Sc3Zr3RhTe2 (space group P-62m); r2SCAN; energy above hull: 34 meV/atom; cohesive energy: 5.15 eV/atom; states at Fermi level: 0.66 per eV per atom; unenhanced Sommerfeld coefficient: 14.13 mJ/(mol K²); density: 6.43 g/cm³; formation energy with spin-orbit coupling: -0.797 eV/atom
ScIr₇ (space group Fm3̄m, cubic); r2SCAN; energy above hull: 0.0 meV/atom; cohesive energy: 7.13 eV/atom; states at Fermi level: 0.62 per eV per atom; unenhanced Sommerfeld coefficient: 11.76 mJ/(mol K²); density: 19.86 g/cm³; formation energy with spin-orbit coupling: -0.386 eV/atom
Y₂Zn (space group Pnma, orthorhombic); r2SCAN; energy above hull: 0.0 meV/atom; cohesive energy: 3.51 eV/atom; states at Fermi level: 0.32 per eV per atom; unenhanced Sommerfeld coefficient: 2.25 mJ/(mol K²); density: 5.20 g/cm³
Hf₃Mn₂In (space group P4/mmm, tetragonal); r2SCAN; energy above hull: 107 meV/atom; cohesive energy: 4.76 eV/atom; states at Fermi level: 0.32 per eV per atom; unenhanced Sommerfeld coefficient: 4.62 mJ/(mol K²); density: 11.92 g/cm³; formation energy with spin-orbit coupling: -0.107 eV/atom
Sc₅Ru₄Pt (space group P4/mmm, tetragonal); r2SCAN; energy above hull: 17 meV/atom; cohesive energy: 5.86 eV/atom; states at Fermi level: 0.50 per eV per atom; unenhanced Sommerfeld coefficient: 11.8 mJ/(mol K²); density: 8.29 g/cm³; formation energy with spin-orbit coupling: -0.749 eV/atom
Pt₆Cu₅Si (space group Cmmm, orthorhombic); r2SCAN; energy above hull: 11 meV/atom; cohesive energy: 5.17 eV/atom; states at Fermi level: 0.34 per eV per atom; unenhanced Sommerfeld coefficient: 9.7 mJ/(mol K²); density: 15.64 g/cm³; formation energy with spin-orbit coupling: -0.297 eV/atom
CrPd₆In (space group P4/mmm, tetragonal); r2SCAN; energy above hull: 18 meV/atom; cohesive energy: 4.12 eV/atom; states at Fermi level: 0.90 per eV per atom; unenhanced Sommerfeld coefficient: 16.88 mJ/(mol K²); density: 10.88 g/cm³
Cu2MnCr3O8 (space group R-3m); r²SCAN+U; energy above hull: 9 meV/atom; states at Fermi level: 0.17 per eV per atom; unenhanced Sommerfeld coefficient: 5.6 mJ/(mol K²); density: 5.36 g/cm³
PdSb2O6 (space group P321); r2SCAN; energy above hull: 90 meV/atom; cohesive energy: 4.06 eV/atom; states at Fermi level: 0.14 per eV per atom; unenhanced Sommerfeld coefficient: 2.88 mJ/(mol K²); density: 7.11 g/cm³; formation energy with spin-orbit coupling: -1.134 eV/atom
CaMg₈Ga₄ (space group I4/mmm, tetragonal); r2SCAN; energy above hull: 46 meV/atom; cohesive energy: 2.26 eV/atom; states at Fermi level: 0.34 per eV per atom; unenhanced Sommerfeld coefficient: 10.5 mJ/(mol K²); density: 3.14 g/cm³
DyPdAs (space group Pnma, orthorhombic); r2SCAN; energy above hull: 0.0 meV/atom; states at Fermi level: 0.015 per eV per atom; unenhanced Sommerfeld coefficient: 0.12 mJ/(mol K²); density: 9.97 g/cm³
Au5In2Sb2 (space group P-1); r2SCAN; energy above hull: 45 meV/atom; cohesive energy: 3.10 eV/atom; states at Fermi level: 0.36 per eV per atom; unenhanced Sommerfeld coefficient: 7.74 mJ/(mol K²); density: 11.78 g/cm³; formation energy with spin-orbit coupling: -0.099 eV/atom